| compound | symmetry | case | theory | remark | result |
|---|---|---|---|---|---|
| α-P3N5 | C2/c | O on N's site, site 8f at 0.13 0.36 0.19 | r2SCAN with HSE06 band edges | - | E_ZPL (hole capture, initial charge -1) 2.78 eV; reorganisation energy λ for hole capture by a centre of charge -1 1.60 eV; mean energy of the phonons coupled to hole capture by a centre of charge -1 63 meV; lower limit on the Huang–Rhys factor for hole capture by a center of charge -1 25.5; PL peak position for radiative hole capture by the -1 charge state 1.19 eV |
| RhSiTe3 | R-3 | - | r2SCAN+rVV10 | - | distance to the convex hull 31 meV per atom; cohesive energy E_c 3.95 eV atom⁻¹; volumetric mass density 6.45 g/cm³; ΔE_f with SOC -0.307 eV atom⁻¹ |
| Sc2SeTe | R-3m | - | SOGGA | - | density of states N(E) averaged over approximately E_F ± 0.2 eV 0.546 states/eV per atom; avg. Fermi velocity v_F 3.461 10⁵ m/s |
| RuCoP2 | P2_1/m | - | DFT (r2SCAN) | - | ΔE_f -0.6 eV atom⁻¹ |
| Au17Sr2 | R-3m | - | DFT (r2SCAN) | - | average QTAIM charge of Sr 1.52 e; average QTAIM charge of Au -0.18 e |
| SnCdPb3Te5 | R3m | - | PET-OMAD-S (machine-learned potential) | - | C44 26.99 GPa; ν_H 0.322; longitudinal wave speed c_L in a polycrystal 2.852 km/s; S-wave velocity of the polycrystalline material 1.460 km/s; elastic Debye temperature θ_D 154.1 K |
| Sr2NiPtAl4 | Amm2 | - | DFT (r2SCAN) | - | optical absorption per unit volume of a small spherical particle in water between 400 and 700 nm 25 μm²/μm³; optical absorption per unit volume of a small spherical particle in water between 700 and 1350 nm 6.9 μm²/μm³ |
| Na2ZnGe | Cmcm | - | DFT (r2SCAN) | metallic, and in good metals electrons carry most of the heat | B/G 1.42; longitudinal speed of sound 3.93 km/s; sound velocity v_T (shear mode) 2.36 km/s; average sound velocity 2.61 km/s; Debye temperature T_D 274 K; minimum lattice thermal conductivity 0.60 W/m-K |